Calculated properties

| Crystal | Space group | Case | Theory | Remark | Result |
|---|---|---|---|---|---|
| tetragonal europium(II) sulfate (EuSO4) | I4_1/a | gap: HSE06, wavelength: 589, thickness: 500 | r²SCAN+rVV10 with independent particles and HSE06's gap, where absorption reaches 1 per μm | - | photon energy at α = 1 × 10⁴ cm⁻¹ 4.41 eV |
| Rb2LiScCl6 | Fm-3m | - | r²SCAN+rVV10 with independent particles and HSE06's gap, where absorption reaches 1 per μm | - | photon energy at α = 1 × 10⁴ cm⁻¹ 5.46 eV |
| Cd2ZnTe3 | Cc | - | r²SCAN+rVV10 with independent particles and r²SCAN+rVV10's gap, where absorption reaches 1 per μm | - | photon energy at α = 1 × 10⁴ cm⁻¹ 1.40 eV |
| Li2HgO2 | I4/mmm | - | r²SCAN+rVV10 with independent particles and HSE06's gap, where absorption reaches 1 per μm | 1.20 eV above the gap | photon energy at α = 1 × 10⁴ cm⁻¹ 3.28 eV |
| zircon-type lutetium orthophosphate | - | gap: HSE06, wavelength: 589, thickness: 500 | r²SCAN with independent particles and HSE06's gap, where absorption reaches 1 per μm | - | photon energy at α = 1 × 10⁴ cm⁻¹ 8.47 eV |
| β-indium monoselenide | P6_3/mmc | - | r²SCAN+rVV10 with independent particles and r²SCAN+rVV10's gap, where absorption reaches 1 per μm | - | photon energy at α = 1 × 10⁴ cm⁻¹ 1.06 eV |
| BaTi2SnO6 | R3m | - | r²SCAN with independent particles and HSE06's gap, where absorption reaches 1 per μm | by direct transitions alone, 0.21 eV above the indirect gap | photon energy at α = 1 × 10⁴ cm⁻¹ 2.87 eV |
| orthorhombic NbSr3Sb3O | Pnma | - | r²SCAN+rVV10 with independent particles and HSE06's gap, where absorption reaches 1 per μm | by direct transitions alone, 0.15 eV above the indirect gap | photon energy at α = 1 × 10⁴ cm⁻¹ 1.42 eV |
| Ra2TiSnO6 | P63mc | - | an independent-particle absorption spectrum (r²SCAN, shifted to G0W0's gap) | - | photon energy at α = 1 × 10⁴ cm⁻¹ 5.19 eV; Δn at 230 nm 0.339; n(230 nm) 2.75; calculated blueshift of the optical absorption onset from the electronic band gap 0.27 eV |
| rhombohedral Ca2PCl | R-3m | - | r²SCAN+rVV10 with independent particles and HSE06's gap, where absorption reaches 1 per μm | by direct transitions alone, 0.33 eV above the indirect gap | photon energy at α = 1 × 10⁴ cm⁻¹ 2.55 eV |
| Ba2AuO3 | C2/m | - | r²SCAN with independent particles and r²SCAN's gap, where absorption reaches 1 per μm | by direct transitions alone, 0.13 eV above the indirect gap | photon energy at α = 1 × 10⁴ cm⁻¹ 2.20 eV |
| Na4BaP2 | R-3m | - | r²SCAN+rVV10 with independent particles and HSE06's gap, where absorption reaches 1 per μm | by direct transitions alone, 0.05 eV above the indirect gap | photon energy at α = 1 × 10⁴ cm⁻¹ 1.65 eV |
| rhombohedral AuNa5Sb2 | R-3m | - | r²SCAN+rVV10 with independent particles and r²SCAN+rVV10's gap, where absorption reaches 1 per μm | by direct transitions alone, 0.85 eV above the indirect gap | photon energy at α = 1 × 10⁴ cm⁻¹ 1.34 eV |
| monoclinic Cs3Rb3Au2N12 | C2/m | gap: HSE06, wavelength: 589, thickness: 500 | r²SCAN+rVV10 with independent particles and HSE06's gap, where absorption reaches 1 per μm | by direct transitions alone, 1.26 eV above the indirect gap | photon energy at α = 1 × 10⁴ cm⁻¹ 2.29 eV |